Computed values

Within PBEsol+DMFT at 600 K with a fixed double counting, CoIn4 (space group Im-3m) is found to have a minimum of the magnetic-ion character at the VBM and at the CBM (DMFT, 0 if gapless or if the gap is set by a wide band) of 0.00 % and an electronic heat capacity coefficient by DMFT of 14.45 mJ/(mol K²).
Within DFT (r2SCAN), Li2Ag3NpS6 (space group C2/m) is found to have a convex hull distance ΔE_hull of 90 meV per atom, a cohesive energy of the solid of 3.64 eV atom⁻¹, a total DOS at the Fermi energy of 0.36 per eV per atom, a band value of the electronic specific heat coefficient of 10.2 mJ/(mol K²), a mass density of 5.62 g cm⁻³ and a formation energy with SOC of -0.832 eV atom⁻¹.
CoFeS4 (space group P21/c) was studied in DFT (r2SCAN), where its convex hull distance ΔE_hull equals 20 meV per atom, its cohesive energy of the solid equals 4.00 eV atom⁻¹, its total DOS at the Fermi energy equals 0.25 per eV per atom, its band value of the electronic specific heat coefficient equals 3.60 mJ/(mol K²) and its mass density equals 4.94 g cm⁻³.
β-GaS (space group P63/mmc) was studied in r²SCAN+rVV10, where its vib. entropy (50 K) equals 5.4 J/(mol K), its vib. entropy (100 K) equals 17.4 J/(mol K), its vib. entropy (200 K) equals 39.8 J/(mol K), its vib. entropy (298 K) equals 56.6 J/(mol K), its vib. entropy (600 K) equals 89.4 J/(mol K) and its vib. entropy (1000 K) equals 114.4 J/(mol K). In the lab, it shows a standard entropy of 13.8 cal/(mol K) (298 K).
Zr2FeGa8 (space group P4/mmm) was studied in DFT (r2SCAN), where its convex hull distance ΔE_hull equals 19 meV per atom, its cohesive energy of the solid equals 3.91 eV atom⁻¹, its total DOS at the Fermi energy equals 0.46 per eV per atom, its band value of the electronic specific heat coefficient equals 11.9 mJ/(mol K²) and its mass density equals 7.30 g cm⁻³.
Within PBEsol+DMFT, HfTaMo2Ge2 (space group P4mm) is found to have a Sommerfeld constant of 10.482 mJ/(mol K²).
Within DFT (r2SCAN), Na3B3O5(OH)2 (space group Pnma) is found to have a vib. entropy (50 K) of 12 J/(mol K), a vib. entropy (100 K) of 52 J/(mol K), a vib. entropy (200 K) of 141 J/(mol K), a vib. entropy (298 K) of 218 J/(mol K), a vib. entropy (600 K) of 398 J/(mol K) and a vib. entropy (1000 K) of 558 J/(mol K).
LaIn4 (space group Imma) was studied in DFT (r2SCAN), where its convex hull distance ΔE_hull equals 6 meV per atom, its cohesive energy of the solid equals 3.18 eV atom⁻¹, its total DOS at the Fermi energy equals 0.43 per eV per atom, its band value of the electronic specific heat coefficient equals 5.10 mJ/(mol K²) and its mass density equals 7.43 g cm⁻³.
Ba2RhZnN (space group P4/mmm) was studied in r²SCAN+rVV10, where its convex hull distance ΔE_hull equals 103 meV per atom, its cohesive energy of the solid equals 3.80 eV atom⁻¹, its total DOS at the Fermi energy equals 0.44 per eV per atom, its band value of the electronic specific heat coefficient equals 5.20 mJ/(mol K²) and its mass density equals 6.11 g cm⁻³.
Within DFT (r2SCAN), Y6PdAl (space group I4/mmm) is found to have a convex hull distance ΔE_hull of 98 meV per atom, a cohesive energy of the solid of 4.32 eV atom⁻¹, a total DOS at the Fermi energy of 0.73 per eV per atom, a band value of the electronic specific heat coefficient of 13.76 mJ/(mol K²) and a mass density of 4.88 g cm⁻³.
ThB2O5 (space group C2/c) was studied in DFT (r2SCAN), where its C_V at 50 K equals 27.2 J/(mol K), its C_V at 100 K equals 62.4 J/(mol K), its C_V at 200 K equals 100.8 J/(mol K), its C_V at 298 K equals 124.8 J/(mol K), its C_V at 600 K equals 166.4 J/(mol K) and its C_V at 1000 K equals 184.8 J/(mol K).
Within DFT (r2SCAN), ZrPdAu4 (space group C2/m) is found to have a convex hull distance ΔE_hull of 48 meV per atom, a cohesive energy of the solid of 4.32 eV atom⁻¹, a total DOS at the Fermi energy of 0.30 per eV per atom, a band value of the electronic specific heat coefficient of 4.32 mJ/(mol K²), a mass density of 15.64 g cm⁻³ and a formation energy with SOC of -0.429 eV atom⁻¹.
Tl7Ag36Te22 (space group Fm-3m) was studied in r²SCAN+rVV10, where its convex hull distance ΔE_hull equals 6 meV per atom, its cohesive energy of the solid equals 3.00 eV atom⁻¹, its total DOS at the Fermi energy equals 0.24 per eV per atom, its band value of the electronic specific heat coefficient equals 37.0 mJ/(mol K²), its mass density equals 8.38 g cm⁻³ and its formation energy with SOC equals -0.121 eV atom⁻¹.
CrNi3 (space group Pmmn) was studied in PBEsol+DMFT, where its Sommerfeld constant equals 23.648 mJ/(mol K²).
Within DFT (r2SCAN), Ca3Ir2Ga4 (space group C2/m) is found to have a convex hull distance ΔE_hull of 52 meV per atom, a cohesive energy of the solid of 4.18 eV atom⁻¹, a total DOS at the Fermi energy of 0.39 per eV per atom, a band value of the electronic specific heat coefficient of 8.37 mJ/(mol K²), a mass density of 6.94 g cm⁻³ and a formation energy with SOC of -0.635 eV atom⁻¹.
Within DFT (r2SCAN), AgCd2AtO6 (space group R3) is found to have a convex hull distance ΔE_hull of 59 meV per atom, a total DOS at the Fermi energy of 0.20 per eV per atom, a band value of the electronic specific heat coefficient of 4.6 mJ/(mol K²), a mass density of 7.66 g cm⁻³ and a formation energy with SOC of -0.569 eV atom⁻¹.